With r2SCAN + SOC, we obtain for monoclinic VFe3Co (P21/m, no. 11) a spin magnetisation of 1.58 T.
With r2SCAN + SOC, we obtain for tetragonal BaMnRuAs2 (I-4m2, no. 119) a spin magnetisation of 0.28 T.
Calculations on orthorhombic BaCrN3 (Cmcm, no. 63) with r2SCAN + SOC yield a spin magnetisation of 0.15 T.
Calculations on tetragonal BaSrMnCu2As2O2 (I4mm, no. 107) with r2SCAN + SOC yield a spin magnetisation of 0.30 T.